DFT results

Q: What does r2SCAN shifted to the HSE06 gap give for NaSb3O4Br2 (Amm2)?
A: The computed onset–gap separation (E_onset − E_gap) is 1.02 eV, the direct optical absorption onset E_onset at 10 μm⁻¹ is 3.69 eV, the direct optical absorption coefficient α at λ = 589 nm is 0.00 per μm and the ideal solar cell efficiency for a 0.5 μm thick absorber with direct absorption only is 0.9 %.

Task: estimate the r2SCAN+rVV10 shifted to the HSE06 gap result for Rb3SbH2 (P-1).
Answer: computed onset–gap separation (E_onset − E_gap) 0.15 eV, direct optical absorption onset E_onset at 10 μm⁻¹ 2.82 eV, direct optical absorption coefficient α at λ = 589 nm 0.00 per μm and ideal solar cell efficiency for a 0.5 μm thick absorber with direct absorption only 16.0 %

Task: estimate the r2SCAN shifted to the HSE06 gap result for RbKGa3 (I4/mmm).
Answer: computed onset–gap separation (E_onset − E_gap) 0.28 eV, direct optical absorption onset E_onset at 10 μm⁻¹ 1.30 eV, direct optical absorption coefficient α at λ = 589 nm 61 per μm and ideal solar cell efficiency for a 0.5 μm thick absorber with direct absorption only 14.4 %

Q: What does r2SCAN+rVV10 shifted to the HSE06 gap give for RaAg2SnSe4 (I222)?
A: The computed onset–gap separation (E_onset − E_gap) is 1.26 eV, the direct optical absorption onset E_onset at 10 μm⁻¹ is 2.82 eV, the direct optical absorption coefficient α at λ = 589 nm is 0.60 per μm and the ideal solar cell efficiency for a 0.5 μm thick absorber with direct absorption only is 9.1 %.

Q: What does r2SCAN shifted to the HSE06 gap give for Rb2Pu3ZrO12 (Cm)?
A: The computed onset–gap separation (E_onset − E_gap) is 0.17 eV, the direct optical absorption onset E_onset at 10 μm⁻¹ is 2.33 eV, the direct optical absorption coefficient α at λ = 589 nm is 0.00 per μm and the ideal solar cell efficiency for a 0.5 μm thick absorber with direct absorption only is 17.8 %.

Q: What does r2SCAN+rVV10 shifted to the HSE06 gap give for FrK2Ag3Bi2 (R-3m)?
A: The computed onset–gap separation (E_onset − E_gap) is 0.12 eV, the direct optical absorption onset E_onset at 10 μm⁻¹ is 1.98 eV, the direct optical absorption coefficient α at λ = 589 nm is 26 per μm and the ideal solar cell efficiency for a 0.5 μm thick absorber with direct absorption only is 28.6 %.

Q: What does r2SCAN+rVV10 shifted to the HSE06 gap give for CsKMg2P2 (P4mm)?
A: The computed onset–gap separation (E_onset − E_gap) is 0.13 eV, the direct optical absorption onset E_onset at 10 μm⁻¹ is 3.10 eV, the direct optical absorption coefficient α at λ = 589 nm is 0.00 per μm and the ideal solar cell efficiency for a 0.5 μm thick absorber with direct absorption only is 13.3 %.

Task: estimate the r2SCAN+U+rVV10 shifted to the HSE06 gap result for Cs2MoBr5Cl (Fmm2).
Answer: computed onset–gap separation (E_onset − E_gap) 0.35 eV, direct optical absorption onset E_onset at 10 μm⁻¹ 2.37 eV, direct optical absorption coefficient α at λ = 589 nm 4.6 per μm and ideal solar cell efficiency for a 0.5 μm thick absorber with direct absorption only 24.1 %

Task: estimate the r2SCAN+rVV10 shifted to the HSE06 gap result for Ba4RhAsI2 (P2/m).
Answer: computed onset–gap separation (E_onset − E_gap) 0.34 eV, direct optical absorption onset E_onset at 10 μm⁻¹ 1.87 eV, direct optical absorption coefficient α at λ = 589 nm 19 per μm and ideal solar cell efficiency for a 0.5 μm thick absorber with direct absorption only 22.7 %

Task: estimate the r2SCAN shifted to the HSE06 gap + spin-orbit coupling result for Ca2BiTaO6 (P2_1/m).
Answer: computed onset–gap separation (E_onset − E_gap) 0.14 eV, direct optical absorption onset E_onset at 10 μm⁻¹ 3.33 eV, direct optical absorption coefficient α at λ = 589 nm 0.00 per μm and ideal solar cell efficiency for a 0.5 μm thick absorber with direct absorption only 12.9 %

Task: estimate the r2SCAN+rVV10 shifted to the HSE06 gap result for LiInPu2Cl8 (P2/m).
Answer: computed onset–gap separation (E_onset − E_gap) 0.05 eV, direct optical absorption onset E_onset at 10 μm⁻¹ 4.97 eV, direct optical absorption coefficient α at λ = 589 nm 0.00 per μm and ideal solar cell efficiency for a 0.5 μm thick absorber with direct absorption only 7.9 %

Task: estimate the r2SCAN+U shifted to the HSE06 gap result for Na3UI2Cl6 (C2/m).
Answer: computed onset–gap separation (E_onset − E_gap) 0.05 eV, direct optical absorption onset E_onset at 10 μm⁻¹ 1.76 eV, direct optical absorption coefficient α at λ = 589 nm 6.6 per μm and ideal solar cell efficiency for a 0.5 μm thick absorber with direct absorption only 26.4 %

Q: What does r2SCAN+U+rVV10 shifted to the HSE06 gap give for TlSrTiCl6 (Cc)?
A: The computed onset–gap separation (E_onset − E_gap) is 0.19 eV, the direct optical absorption onset E_onset at 10 μm⁻¹ is 4.70 eV, the direct optical absorption coefficient α at λ = 589 nm is 0.00 per μm and the ideal solar cell efficiency for a 0.5 μm thick absorber with direct absorption only is 2.4 %.

Q: What does r2SCAN+rVV10 shifted to the HSE06 gap give for C14H8O4 (P2_1/c)?
A: The computed onset–gap separation (E_onset − E_gap) is 0.07 eV, the direct optical absorption onset E_onset at 10 μm⁻¹ is 2.60 eV, the direct optical absorption coefficient α at λ = 589 nm is 0.00 per μm and the ideal solar cell efficiency for a 0.5 μm thick absorber with direct absorption only is 12.1 %.

Q: What does r2SCAN shifted to the HSE06 gap give for MgSe2 (R-3m)?
A: The computed onset–gap separation (E_onset − E_gap) is 0.17 eV and the direct optical absorption onset E_onset at 10 μm⁻¹ is 1.94 eV.

Q: What does r2SCAN+U shifted to the HSE06 gap give for Sr4MoO6 (C2/c)?
A: The computed onset–gap separation (E_onset − E_gap) is 0.02 eV, the direct optical absorption onset E_onset at 10 μm⁻¹ is 3.67 eV, the direct optical absorption coefficient α at λ = 589 nm is 1.2 per μm and the ideal solar cell efficiency for a 0.5 μm thick absorber with direct absorption only is 13.6 %.